Simulation summary

rhombohedral Ga2In2N3Sb [R3m, rhombohedral], under an applied pressure of 16 GPa by r²SCAN → D_calc 7.306 g/cm^3, mean nearest-neighbour distance 2.061 Å, smallest first-neighbour distance of gallium 1.883 Å, longest Ga–neighbour distance in the first coordination sphere 1.964 Å, volume change -12.25 %
rhombohedral Ga3Cu2Co12Fe15 [R-3m, rhombohedral] by r²SCAN → D_calc 8.30 g/cm^3, energy relative to competing phases 84 meV atom⁻¹, crystal binding energy relative to isolated atoms 4.59 eV per atom, electronic density of states at the Fermi level N(EF) 0.54 per eV per atom
monoclinic CdMgSe2 [Cm, monoclinic] by r²SCAN → D_calc 4.443 g/cm^3, mean nearest-neighbour distance 2.593 Å, unit-cell parameter a 15.74 Å, b-axis length 4.282 Å, c-axis lattice parameter 7.393 Å, lattice parameter β (conventional cell) 117.9 degrees
amorphous Nb0.51Bi0.4Hf0.09Ox by r²SCAN+rVV10 (remark: a learned potential made the glass) → material density 6.422 g/cm^3, Young's modulus 61.349 GPa, average cation CN 5.677, mean bond distance 2.117 Å, E_form -2.452 eV per atom
tetragonal Cu2Sm2Ba4O9 [P-4n2, tetragonal] by r²SCAN → D_calc 6.81 g/cm^3
rhombohedral Mo3W2Mg3N10 [R3m, rhombohedral] by r²SCAN → D_calc 8.35 g/cm^3, energy relative to competing phases 23 meV atom⁻¹, crystal binding energy relative to isolated atoms 5.62 eV per atom
Ba6Mg19Al4 [F-43m] by r²SCAN → D_calc 2.80 g/cm^3, energy relative to competing phases 7 meV atom⁻¹, crystal binding energy relative to isolated atoms 2.16 eV per atom, electronic density of states at the Fermi level N(EF) 0.46 per eV per atom
ε-In2S3 by PBEsol → D_calc 4.93 g/cm^3; vs measured: In2S3 (β, I41/amd): density = 4.613 g/cm³ (single crystal)
Ga2SeS [P-3m1] by r²SCAN+rVV10 → D_calc 4.51 g/cm^3, energy relative to competing phases 11 meV atom⁻¹, crystal binding energy relative to isolated atoms 3.67 eV per atom
anatase-type ZrO2 by r²SCAN+U → D_calc 4.75 g/cm^3; vs measured: ZrO2 (α, P21/c): density = 5.68 g/cm³
Hf8W8C16H [P-6m2], no spin by r²SCAN → D_calc 14.26 g/cm^3, crystal binding energy relative to isolated atoms 7.77 eV per atom, electronic density of states at the Fermi level N(EF) 0.124 per eV per atom
monoclinic Pt2TiS6 [C2/m, monoclinic] by r²SCAN+D3(BJ) → D_calc 5.926 g/cm^3, mean nearest-neighbour distance 2.392 Å, unit-cell parameter a 11.57 Å, b-axis length 3.492 Å, c-axis lattice parameter 9.763 Å, lattice parameter β (conventional cell) 116.4 degrees